Computed values

## MgZn2Se3 (space group I-4m2)
DFT-LDA results
unit cell volume (12 atoms): 272.3 Å³

## Fr2ZnCdSbAs (space group Cm)
HSE results
cell volume (24 atoms): 898.7 Å³
volume per atom: 37.45 Å³

## TiIrCo2Si4 (space group Pm, No. 6)
PW91 results
volume of the unit cell: 102.4 Å³
number of formula units Z: 1

## ZnFe2S4 (space group Pmn2_1, No. 31)
r²SCAN results
unit cell volume (Z = 2): 290.2 Å³

## La6ZnSi2 (space group Ama2, No. 40)
r²SCAN results
cell volume: 1049 Å³
number of formula units Z: 4
volume per atom: 29.13 Å³

## AuBiNb2O6 (space group Pmm2, No. 25)
GGA-PBE results
unit-cell volume: 139.8 Å³
number of formula units Z: 1

## Rb2PbSnI6 (space group P4/mmm, No. 123)
PET-MAD-S 1.6 (machine-learned potential) results
unit cell volume (10 atoms): 491.9 Å³

## TiMnNiAl (space group F-43m, No. 216)
GGA-PBEsol results
volume of the conventional unit cell (Z = 4): 196.0 Å³

## tephroite (manganese orthosilicate)
r²SCAN0 results
unit-cell volume (Z = 4): 320.0 Å³

## HfSnS2Se2 (space group Pm, No. 6)
PET-OMat-S+D3(BJ) (machine-learned potential) results
cell volume V (6 atoms): 142.6 Å³

## Ca3Sc2O7 (space group I4/mmm, No. 139)
r²SCAN results
unit-cell volume (Z = 2): 327.8 Å³
volume per atom: 13.66 Å³

## YBiO (space group Cmcm)
r²SCAN+rVV10 results
unit-cell volume: 273.6 Å³
number of atoms in the cell: 12